{"compound": "MgNiS2", "space_group": "R-3m", "method": "r²SCAN+rVV10", "volume of the conventional unit cell (hexagonal axes) [Å³]": 190.0, "number of atoms in the cell": 12, "volume per atom [Å³]": 15.83}
{"compound": "rhombohedral MoMn2Ni", "space_group": "R-3m", "method": "DFT (PBE)", "volume of the conventional unit cell (hexagonal axes, 36 atoms) [Å³]": 436.7, "volume per atom [Å³]": 12.13}
{"compound": "monoclinic WV2C3", "space_group": "Cm", "method": "r2SCAN meta-GGA", "volume of the conventional unit cell [Å³]": 115.8, "number of atoms in the cell": 12}
{"compound": "rhombohedral Mn3Ag3O4", "space_group": "R-3m", "method": "DFT (PBEsol)", "remark": "not the ground state", "volume of the conventional unit cell (hexagonal axes) [Å³]": 465.9, "number of formula units Z": 3, "volume per atom [Å³]": 15.53}
{"compound": "monoclinic KLaMgMoO6", "space_group": "P21/m", "method": "r2SCAN meta-GGA", "volume of the conventional unit cell (Z = 2) [Å³]": 248.2, "volume per atom [Å³]": 12.41}
{"compound": "cubic perovskite RbMgF3", "space_group": "Pm-3m", "method": "WC", "volume of the conventional unit cell [Å³]": 67.39, "number of atoms in the cell": 5, "volume per atom [Å³]": 13.48}
{"compound": "orthorhombic Ca6PdAu5", "space_group": "Cmmm", "method": "SevenNet-0 (machine-learned potential)", "volume of the conventional unit cell (Z = 2) [Å³]": 579.4}
{"compound": "rhombohedral CdHg6S7", "space_group": "R3m", "method": "PBEsol0", "volume of the conventional unit cell (hexagonal axes) [Å³]": 1046, "number of atoms in the cell": 42}
{"compound": "rhombohedral ordered Sc0.75In0.25N", "space_group": "R-3m", "method": "DFT (PBEsol)", "volume of the conventional unit cell (hexagonal axes) [Å³]": 275.6, "number of atoms in the cell": 24, "volume per atom [Å³]": 11.48}
{"compound": "orthorhombic ThSe2", "space_group": "Pnma", "method": "r²SCAN+rVV10", "volume of the conventional unit cell (12 atoms) [Å³]": 305.4, "volume per atom [Å³]": 25.45}
{"compound": "Ce5Ge3C", "space_group": "Pm", "method": "r2SCAN meta-GGA", "volume of the conventional unit cell (18 atoms) [Å³]": 432.5}
{"compound": "triclinic TlAsSe2", "space_group": "P1", "method": "r2SCAN meta-GGA", "volume of the conventional unit cell [Å³]": 482.9, "number of formula units Z": 4, "volume per atom [Å³]": 30.18}